W2S3Se (P3m1)
functional: rev-vdW-DF2
unit cell volume (6 atoms): 109.7 Å³

CsKPb₂As₂ (P3m1)
functional: rSCAN
unit cell volume (6 atoms): 214.8 Å³

ScAgCuAl (F4̄3m)
functional: GGA-PBEsol
unit cell volume: 254.2 Å³
number of atoms in the cell: 16

WCu₂Ni (Pmmm)
functional: HSE
unit cell volume (4 atoms): 50.04 Å³

Hg₂Cd₃S₅ (R3m)
functional: GGA-PBEsol
unit cell volume (hexagonal axes): 749.1 Å³
number of atoms in the cell: 30

zinc-blende CdTe (F4̄3m)
functional: LDA
unit cell volume: 265.0 Å³
number of atoms in the cell: 8

Hf₂RhCu₃ (P4mm)
functional: r²SCAN
unit cell volume (Z = 1): 91.20 Å³
volume per atom: 15.20 Å³

TlCu₂InCl₆ (R3̄)
functional: r²SCAN
unit cell volume (hexagonal axes): 831.2 Å³
number of formula units Z: 3

Y₄SiCBi (Cmcm)
functional: r²SCAN
unit cell volume (Z = 4): 703.4 Å³

B2 CoGa (Pm-3m)
functional: GGA-PBEsol
unit cell volume: 22.90 Å³
number of formula units Z: 1
volume per atom: 11.45 Å³

MgPtSn (P6̄2m)
functional: GGA-PBEsol
unit cell volume: 170.4 Å³
number of formula units Z: 3
volume per atom: 18.93 Å³

V₃GeTe₅Se (Fmm2)
functional: GGA-PBE
unit cell volume: 1675 Å³
number of formula units Z: 8